## Hf2Cu2GaSiAs2 in P-4m2
PBEsol results
cell volume V: 125.1 Å³
number of formula units Z: 1